r2SCAN predicts that V2MnCo (P4/mmm) has a K0 of 187 GPa.

As measured, ScAlO3 (Pnma) has a bulk modulus of 232 GPa (orthorhombic perovskite, 298 K). r2SCAN gives ScAlO3 perovskite (Pnma) a K0 of 229 GPa.

r2SCAN gives Sr2Pd6ZnB (R-3m, rhombohedral) a K0 of 98 GPa.

r2SCAN predicts that LaScAg (P4/nmm, tetragonal) has a K0 of 56 GPa.

r2SCAN predicts that Sc2CBi (P6_3/mmc, hexagonal) has a K0 of 97 GPa.

r2SCAN gives ordered Mg0.75Cd0.25O (Pmn2_1, orthorhombic) a K0 of 120 GPa.

r2SCAN+U predicts that Li3FeO4 (P2/c, monoclinic) has a K0 of 103 GPa.

r2SCAN gives K2Na2P4O12·2H2O (P-1, triclinic) a K0 of 28 GPa.

r2SCAN gives TiSnBO3N (P3, trigonal) a K0 of 45 GPa.

r2SCAN predicts that Ti6C (P-31m, trigonal) has a K0 of 132 GPa.

r2SCAN gives ZrO(O2) (P2_1/m, monoclinic) a K0 of 64 GPa.

r2SCAN gives Ag2RuO4 (C2/m, monoclinic) a K0 of 112 GPa.

HISS predicts that CaZnO2 (P3_121, trigonal) has a K0 of 118 GPa.

r2SCAN predicts that Mn2CoGa (Imm2, orthorhombic) has a K0 of 115 GPa.

r2SCAN predicts that Zr2GaN (P6_3/mmc, hexagonal) has a K0 of 156 GPa.

PET-OMat-S+D3(BJ) (machine-learned potential) gives InAu2AsS4 (P1, triclinic) a K0 of 21 GPa.

r2SCAN predicts that CuAuIn (Imma, orthorhombic) has a K0 of 106 GPa.

r2SCAN+rVV10 gives CsAuI2Br (I4/mmm, tetragonal) a K0 of 18 GPa.

r2SCAN predicts that BaPd2SnS4 (I-42m, tetragonal) has a K0 of 65 GPa.

PBEsol predicts that AgZn2ScSe4 (Pm, monoclinic) has a K0 of 55 GPa.

r2SCAN gives LaMgIrGe2 (I-4m2, tetragonal) a K0 of 107 GPa.

LDA predicts that InGaTe (P3m1) has a K0 of 41 GPa.

PBEsol gives L21 Co2FeGe a K0 of 208 GPa.

r2SCAN predicts that MoCrAl (I4mm, tetragonal) has a K0 of 159 GPa.

r2SCAN predicts that LaPd2Ga (R-3m) has a K0 of 92 GPa.

r2SCAN gives Pd4Pt2Au3 (C2/m, monoclinic) a K0 of 191 GPa.

Measurements on WS2 (P63/mmc) find a bulk modulus of 61 GPa. r2SCAN+rVV10 gives 2H-tungsten(IV) sulfide a K0 of 61 GPa.

r2SCAN+rVV10 gives BaSnP2Se8 (P-3, trigonal) a K0 of 34 GPa.

r2SCAN gives CaZr2N3 (P-3m1, trigonal) a K0 of 200 GPa.

r2SCAN gives ordered LiHf0.5Ti0.5IrGe0.5Si0.5 (P-4m2, tetragonal) a K0 of 174 GPa.

r2SCAN gives Ti3Pd4Al2 (C2/m) a K0 of 157 GPa.

r2SCAN+rVV10 predicts that PbSnTe2 (R3m, rhombohedral) has a K0 of 29 GPa.